Simulation summary

calcite-type gallium borate was studied in CHGNet 0.3.0 (machine-learned potential), where its conventional cell volume (hexagonal axes) equals 267.5 Å³ and its number of formula units Z equals 6.
Within r2SCAN, Sr₂CdSb₂ (space group Cmc2₁) is found to have a conventional cell volume (Z = 4) of 682.9 Å³.
Within PBEsol, RhPdZnGa (space group P4mm) is found to have a conventional cell volume (Z = 1) of 54.31 Å³.
Within r²SCAN0, RuO2 (space group Pa-3) is found to have a conventional cell volume of 113.4 Å³, a number of atoms in the cell of 12 and a volume per atom of 9.450 Å³.
LuScZnIn (space group I4/mmm) was studied in PBEsol, where its conventional cell volume equals 333.8 Å³ and its number of formula units Z equals 4.
Within r2SCAN, YNiPt4 (space group P-6m2) is found to have a conventional cell volume (6 atoms) of 103.3 Å³.
Ba₃In₂O₅Br (space group P4/mmm) was studied in r²SCAN+rVV10, where its conventional cell volume equals 224.4 Å³ and its number of formula units Z equals 1.
Within r2SCAN, ScGa3S6 (space group R3) is found to have a conventional cell volume (hexagonal axes, Z = 3) of 570.9 Å³.